r2SCAN+rVV10 shifted to the HSE06 gap predicts that triclinic C7H8O2S (P-1) has a refractive index in the long-wavelength limit of 1.82, a high-frequency dielectric constant ε∞ of 3.33, a RI at 589 nm of 1.89, a static electronic birefringence of 0.461, a birefringence value (Δn) at λ = 589 nm of 0.559 and an Abbe number of 15. r2SCAN with spin–orbit coupling gives electrons in LiErGe (P-62m) (remark: The undoped crystal's own electrons and holes change the coefficient by 10 μV/K or more up to 10²⁰ per cm³ at 300 K, up to 10²⁰ at 600 K and up to 10²⁰ at 900 K, and the second set's often at heavier doping and lower temperature too. Those values hang on the overlap, and on giving electrons and holes the same relaxation time. r2SCAN can close a real gap. In the DFT code and without spin-orbit coupling, HSE06 gives these bands no gap) a thermopower at 600 K for a doping level of 1e+18 cm⁻³ of -31 μV K⁻¹, a thermopower at 600 K for a doping level of 1e+19 cm⁻³ of -34 μV K⁻¹, a thermopower at 600 K for a doping level of 1e+20 cm⁻³ of -53 μV K⁻¹ and a thermopower at 600 K for a doping level of 1e+21 cm⁻³ of -30 μV K⁻¹. r2SCAN+U predicts that monoclinic CaLaTi2O6 (calcium lanthanum titanium oxide) (Pc) has a magnetization of 0.098 T. r2SCAN predicts that LaRh2B2 (I4/mmm) has a spectral position of the reflectivity minimum of 450 nm and a dip reflectivity R_dip of 42 %. r2SCAN predicts that Sr2PtCu3Ge4 (P-4m2) has an absorption cross section per particle volume (C_abs/V) for a small sphere immersed in water, 400 to 700 nm of 30 μm²/μm³ and an absorption cross section per particle volume (C_abs/V) for a small sphere immersed in water, 700 to 1350 nm of 4.5 μm²/μm³. r2SCAN gives tetragonal Ir-Pt-Ag compound IrPtAg (P4/nmm) a R at λ = 450 nm of 70 %, a R at λ = 550 nm of 75 %, a R at λ = 633 nm of 77 % and a R at λ = 650 nm of 76 %. r2SCAN+rVV10 gives monoclinic C12H14Cl2I4N2Pb (P2_1/c) an electric field gradient Vzz at Cl of 35.0 ×10²¹ V/m², a quadrupole asymmetry parameter for chlorine of 0.13, an absolute value of eQV_zz/h at the chlorine nucleus of 69.1 MHz and a maximum chlorine nuclear quadrupole resonance (NQR) frequency of 34.7 MHz. WC predicts that Mg2CdZnTe4 (Pmm2) has a calculated maximum bandgap in the neighbourhood of the Fermi energy of 1.365 eV and a calculated energy gap between occupied and unoccupied states of 1.365 eV. MS2 predicts that triclinic CsMgBeBr5 (cesium magnesium beryllium bromide) (P1) (remark: doubtful: it includes the strain energy of another functional's geometry) has a ΔHf of -1.6 eV per atom. r2SCAN predicts that monoclinic Rh-Ir-Pd compound Rh6IrPd (C2/m) has an unscreened free-electron (Drude) plasma energy of 6.89 eV, a lowest principal unscreened plasma frequency of 6.52 eV, a lowest volume plasmon energy Ep of 8.89 eV, a plasmonic figure of merit −ε′/ε″ at 633 nm of 1.1, a solar absorptance αs (opaque) of 17 % and a luminous transmittance T_lum for a 10 nm thin film of 10 %. r2SCAN predicts that the (11-20) facet of trigonal GaThSbO6 (P312) has a surface energy per unit area of 1.4 J/m². HSE06 gives the (100) facet of tetragonal La-Ti-Ga compound LaTi2Ga4 (I4/mmm) (6.8 Å film) an average DOS within approximately ±0.2 eV of the Fermi level of 0.877 states/eV per atom.